{"compound": "HfTiWSn", "space_group": "P4mm", "method": "DFT (PBEsol)", "volume of the conventional unit cell [Å³]": 72.47, "number of formula units Z": 1}
{"compound": "CeN", "space_group": "Fm-3m", "method": "MACE-MPA-0 (a learned potential that was trained on PBE), at its own relaxed structure and not DFT's", "unit cell volume [Å³]": 128.4, "number of formula units Z": 4}
{"compound": "MoMnAs", "space_group": "P4_2/mmc", "method": "DFT (r2SCAN)", "cell volume V (Z = 2) [Å³]": 90.04}
{"compound": "GaAl2InO6", "space_group": "R3", "method": "PET-OMat-S (machine-learned potential)", "unit cell volume (hexagonal axes) [Å³]": 303.6, "number of formula units Z": 3}
{"compound": "MgSbTe2Br", "space_group": "C2/m", "method": "DFT (PBEsol)", "unit-cell volume [Å³]": 611.1, "number of atoms in the cell": 20}
{"compound": "maslovite (BiPtTe)", "method": "DFT (r2SCAN)", "cell volume [Å³]": 303.8, "number of formula units Z": 4}
{"compound": "YSc4Al2N7", "space_group": "Cm", "method": "SevenNet-0 (machine-learned potential)", "volume of the unit cell [Å³]": 315.0, "number of atoms in the cell": 28, "volume per atom [Å³]": 11.25}
{"compound": "Zn2InAs2", "space_group": "I4/mmm", "method": "DFT (LDA)", "conventional cell volume [Å³]": 199.1, "number of formula units Z": 2}
{"compound": "Na2CuO2", "space_group": "Immm", "method": "DFT (r2SCAN)", "unit-cell volume [Å³]": 129.2, "number of formula units Z": 2}
{"compound": "TaAg3", "space_group": "Pm-3m", "method": "DFT (PBEsol)", "volume of the unit cell [Å³]": 68.58, "number of atoms in the cell": 4}
{"compound": "FeI2", "space_group": "P-3m1", "method": "r2SCAN+rVV10", "unit cell volume [Å³]": 94.56, "number of formula units Z": 1, "volume per atom [Å³]": 31.52}
{"compound": "Li2NdCd", "space_group": "Fm-3m", "method": "DFT (r2SCAN)", "unit-cell volume (16 atoms) [Å³]": 350.6}
{"compound": "AgZr2", "space_group": "Cmmm", "method": "PET-MAD-S 1.6 (machine-learned potential)", "unit-cell volume (12 atoms) [Å³]": 247.8}
{"compound": "Li2TaSbO6", "space_group": "P4/m", "method": "DFT (PBE)", "volume of the conventional unit cell [Å³]": 115.4, "number of formula units Z": 1}
{"compound": "PdNiAu6", "space_group": "I4/mmm", "method": "DFT (PBEsol)", "unit cell volume (16 atoms) [Å³]": 253.7, "volume per atom [Å³]": 15.86}
{"compound": "AuAgTe4", "space_group": "P2/c", "method": "DFT (r2SCAN)", "unit cell volume (Z = 2) [Å³]": 353.4}
{"compound": "CsPd4Ge2Si", "space_group": "P4/mmm", "method": "DFT (r2SCAN)", "cell volume [Å³]": 171.0, "number of atoms in the cell": 8}
{"compound": "RbFeO2", "space_group": "R-3c", "method": "r2SCAN+U", "cell volume (hexagonal axes) [Å³]": 818.9, "number of atoms in the cell": 48}
{"compound": "Sr2SiS4", "space_group": "P2_1/m", "method": "DFT (r2SCAN)", "cell volume V (14 atoms) [Å³]": 344.8, "volume per atom [Å³]": 24.63}
{"compound": "Cl", "space_group": "Pbca", "method": "rVV10", "remark": "doubtful: it relaxed to a cell whose proportions differ from the given one's by over 8%", "cell volume [Å³]": 420.4, "number of atoms in the cell": 16, "volume per atom [Å³]": 26.27}
{"compound": "GeO2", "space_group": "Pccn", "method": "PET-OMAD-S+D3(BJ) (machine-learned potential)", "unit-cell volume [Å³]": 380.3, "number of formula units Z": 8, "volume per atom [Å³]": 15.84}
{"compound": "PdCd2", "space_group": "I4/mcm", "method": "DFT (PBEsol)", "volume of the conventional unit cell (12 atoms) [Å³]": 230.6}
{"compound": "BaCaV2O7", "space_group": "C2", "method": "r2SCANh", "unit cell volume (Z = 2) [Å³]": 355.4}
{"compound": "Na2Ca2PAs", "space_group": "P4mm", "method": "vdW-DF3-opt1", "conventional cell volume [Å³]": 169.8, "number of formula units Z": 1}